Q: What does PET-OMat-S (machine-learned potential) give for NaRuFeP2 [I-4m2, #119]?
A: The conventional cell volume is 148.7 Å³, the number of formula units Z is 2 and the volume per atom is 14.87 Å³.

Task: estimate the DFT (r2SCAN) result for GdMg4Pd2Ag3 [I4/m].
Answer: conventional cell volume 738.8 Å³, number of atoms in the cell 40 and volume per atom 18.47 Å³

Q: What does vdW-DF-C09 give for Si<sub>5</sub>C<sub>3</sub> [P-4m2]?
A: The volume of the conventional unit cell is 108.1 Å³, the number of atoms in the cell is 8 and the volume per atom is 13.52 Å³.

Task: estimate the DFT (PBEsol) result for LaAgGaIn [F-43m].
Answer: unit cell volume (Z = 4) 358.0 Å³

Task: estimate the hybrid DFT (HSE06) result for YAlN2 [P3121].
Answer: unit cell volume 156.5 Å³, number of formula units Z 3 and volume per atom 13.04 Å³

Task: estimate the DFT (r2SCAN) result for Pd<sub>2</sub>B [P-3m1].
Answer: conventional cell volume (3 atoms) 38.37 Å³

Task: estimate the DFT (PBE) result for TiGeO4 [Cmmm].
Answer: cell volume (12 atoms) 122.0 Å³ and volume per atom 10.17 Å³

Task: estimate the SCAN0 result for Mg2Ge2P3As [C2].
Answer: unit cell volume 355.1 Å³, number of formula units Z 2 and volume per atom 22.19 Å³